{"compound": "La8P3S5", "space_group": "R-3m", "method": "r²SCAN+rVV10", "shear modulus μ [GPa]": 46.9, "Young's modulus (Y) [GPa]": 118, "Poisson's coefficient ν": 0.26, "ρ_calc [g/cm³]": 5.41, "bulk modulus B [GPa]": 83.1, "AU": 1.4}
{"compound": "BaSrCa2O2Te2", "space_group": "P3m1", "method": "GGA-PBEsol", "direction-averaged hole mass mh (harmonic mean) [m_e]": 0.769, "Hill-averaged shear modulus GH [GPa]": 16.08, "Young's modulus (Voigt–Reuss–Hill average) [GPa]": 42.76, "elastic stiffness coefficient c11 [GPa]": 55.55, "elastic stiffness coefficient c12 [GPa]": 32.58}
{"compound": "Ca6Te5", "space_group": "C2/m", "method": "r²SCAN+rVV10", "per-axis rms displacement of Ca atoms from equilibrium at 298 K [Å]": 0.120, "per-axis rms displacement of Te atoms from equilibrium at 298 K [Å]": 0.105}
{"compound": "PtSrSb", "space_group": "P-6m2", "method": "r²SCAN+rVV10", "opaque-surface solar absorptance α_sol [%]": 51, "width of the hyperbolic frequency range [eV]": 0.00, "average imaginary part of the interband relative permittivity (800–2500 nm)": 9.1}
{"compound": "TiSbSe4", "system": "neutral selenium-site vacancy (VSe) (next to 1 Sb and 2 Ti) in a sheet, 36-atom supercell, referenced to the pure elements", "method": "r²SCAN", "formation energy [eV]": 0.53}
{"compound": "Co3MnTa2", "space_group": "R-3m", "method": "r²SCAN + spin-orbit coupling", "magneto-crystalline anisotropy energy density K_MCA [MJ/m³]": -14.1, "magnetocrystalline energy [meV per magnetic atom]": -1.7, "μ₀M_spin [T]": 0.57}
{"compound": "Al2Ir2NiFeV2", "space_group": "P-4m2", "method": "r²SCAN", "logarithmic derivative of the magnetic moment with respect to volume": 1.58, "bulk modulus B [GPa]": 215}
{"compound": "Au2Pd2Nb", "space_group": "C2/m", "method": "r²SCAN", "shear modulus μ [GPa]": 72.5, "Young's modulus (Y) [GPa]": 194, "Poisson's coefficient ν": 0.34, "ρ_calc [g/cm³]": 14.4, "bulk modulus B [GPa]": 196, "AU": 0.70}
{"compound": "C16H26FeSe2Si2", "space_group": "P-1", "method": "r²SCAN+rVV10", "closest C–H contact distance [Å]": 1.08, "shortest C–C distance [Å]": 1.43, "closest Si–C contact distance [Å]": 1.86, "closest C–Se contact distance [Å]": 1.91, "closest Fe–C contact distance [Å]": 2.02}
{"compound": "paratellurite (TeO2)", "system": "temperature: 600 K", "method": "r²SCAN", "lattice thermal conductivity κL [W/(m K)]": 1.9, "isotopically pure κph [W/(m K)]": 1.9, "κL at 100 nm grain size [W/(m K)]": 1.7, "lattice component of thermal diffusivity [mm²/s]": 0.72, "constant-volume heat capacity [MJ/(m³ K)]": 2.57, "heat-capacity-weighted phonon–phonon linewidth in per cent of frequency": 6.7}
{"compound": "Al2Fe4C", "space_group": "I41/amd", "method": "r²SCAN", "shear modulus μ [GPa]": 85.7, "Young's modulus (Y) [GPa]": 217, "Poisson's coefficient ν": 0.27, "ρ_calc [g/cm³]": 6.06, "bulk modulus B [GPa]": 154, "AU": 0.54}
{"compound": "MoLaN3", "space_group": "R3c", "system": "holes", "method": "r²SCAN + spin-orbit coupling", "remark": "The undoped crystal's own electrons and holes change the coefficient by 10 μV/K or more up to 10¹⁸ per cm³ at 900 K, and the second set's often at heavier doping and lower temperature too. Those values hang on the gap, and on giving electrons and holes the same relaxation time. r2SCAN usually makes a gap too narrow. HSE06 gives these bands a gap of 1.91 eV", "maximum S²σ/τ at 300 K [×10¹⁰ W/(m K² s)]": 16, "maximum S²σ/τ at 600 K [×10¹⁰ W/(m K² s)]": 46, "maximum S²σ/τ at 900 K [×10¹⁰ W/(m K² s)]": 66}
{"compound": "Sn2AuPt9", "space_group": "P4/mmm", "method": "r²SCAN", "interband ε2 at 3 eV": 16, "interband ε2 at 5 eV": 6.6}
{"compound": "Lu4Sr3O9", "space_group": "R32", "method": "r²SCAN", "K0 [GPa]": 126}
{"compound": "PTeS3", "space_group": "P21/c", "method": "HSE", "theoretical minimum direct energy gap [eV]": 1.87, "theoretical Eg (with SOC) [eV]": 1.81, "theoretical direct gap Eg,dir with spin-orbit coupling included [eV]": 1.89}
{"compound": "1T-NbTe2", "method": "r²SCAN+rVV10", "formation energy [eV per atom]": -0.51}